DFT results

At the r2SCAN meta-GGA level, Pd$_9$PtSb$_2$ [P4/mmm] shows a mean interband ε2 from 800 to 2500 nm of 61.
According to r2SCAN meta-GGA, GaPO$_3$S [P1] has a shear modulus of 21.7 GPa, a Young's modulus of 52.1 GPa, a Poisson ratio of 0.20, a density of 2.98 g/cm³, a hydrostatic bulk modulus of 27.1 GPa and a universal anisotropy index of 1.5.
According to r²SCAN + spin-orbit coupling, holes in KAs4O6(N3) [P6/mmm] has a Seebeck coefficient at 900 K (doping 1e+18 per cm³) of 774 μV/K, a Seebeck coefficient at 900 K (doping 1e+19 per cm³) of 576 μV/K, a Seebeck coefficient at 900 K (doping 1e+20 per cm³) of 377 μV/K and a Seebeck coefficient at 900 K (doping 1e+21 per cm³) of 175 μV/K.
According to DD-r²SCANH, CsRb2Cl3 [P-3m1] has a calculated band gap of 8.4 eV.